hybrid DFT (HSE06) predicts that Ca3NSb (space group Pm-3m) (-1.6% uniaxial strain along [001]) has a theoretical band gap of 1.01 eV.